DFT results

Calculations on Cr2Rh3Ir3 (space group P-6m2) with DFT (r2SCAN) yield an energy above hull of 30 meV/atom, a cohesive energy of 5.76 eV/atom, a states at Fermi level of 0.89 per eV per atom, an unenhanced Sommerfeld coefficient of 16.72 mJ/(mol K²), a density of 15.1 g/cm³ and a formation energy with spin-orbit coupling of -0.177 eV/atom.
With DFT (r2SCAN), we obtain for Ta3C (space group Pmmn) an energy above hull of 104 meV/atom, a cohesive energy of 8.29 eV/atom, a states at Fermi level of 0.36 per eV per atom, an unenhanced Sommerfeld coefficient of 3.44 mJ/(mol K²), a density of 15.27 g/cm³ and a formation energy with spin-orbit coupling of -0.431 eV/atom.
With PET-OMAD-S (machine-learned potential), we obtain for NiCo3Si4 (space group R3) a lowest optical phonon at the zone centre (negative if imaginary) of 179.9 cm⁻¹, a mean linear thermal expansion coefficient at 300 K of 9.360 10⁻⁶/K, a thermal expansion coefficient across the c axis at 300 K of 9.373 10⁻⁶/K, a thermal expansion coefficient along the c axis at 300 K of 9.333 10⁻⁶/K, a mean Grüneisen parameter at 300 K of 1.873 and a heat capacity at constant pressure at 300 K of 173.60 J/(mol K).
With PBEsol+DMFT, we obtain for Y3Ru2In (space group P4/mmm) (+1% (110) biaxial strain) an electronic heat capacity coefficient γ of 8.274 mJ/(mol K²).
Calculations on Pd3Sn (space group Pmmn) with PBEsol+DMFT yield an electronic heat capacity coefficient γ of 3.184 mJ/(mol K²).
Calculations on LuBiCl6 (space group C2) with r2SCAN+rVV10 yield a vibrational entropy (50 K) of 64.8 J/(mol K), a vibrational entropy (100 K) of 140.0 J/(mol K), a vibrational entropy (200 K) of 251.2 J/(mol K), a vibrational entropy (298 K) of 324.8 J/(mol K), a vibrational entropy (600 K) of 460.0 J/(mol K) and a vibrational entropy (1000 K) of 561.6 J/(mol K).
With r2SCAN+rVV10, we obtain for tantalum(IV) sulfide (TaS2) (space group R-3m) an isochoric heat capacity (50 K) of 15.0 J/(mol K), an isochoric heat capacity (100 K) of 34.2 J/(mol K), an isochoric heat capacity (200 K) of 57.9 J/(mol K), an isochoric heat capacity (298 K) of 66.3 J/(mol K) and an isochoric heat capacity (600 K) of 72.6 J/(mol K). Experiment gives TaS2 (phase not stated) a heat capacity of 69.9 J/(mol K) (298.15 K).
Calculations on BaFe2Al9 (space group P6/mmm) with DFT (r2SCAN) yield an isochoric heat capacity (50 K) of 46 J/(mol K), an isochoric heat capacity (100 K) of 138 J/(mol K), an isochoric heat capacity (200 K) of 234 J/(mol K), an isochoric heat capacity (298 K) of 266 J/(mol K), an isochoric heat capacity (600 K) of 290 J/(mol K) and an isochoric heat capacity (1000 K) of 296 J/(mol K).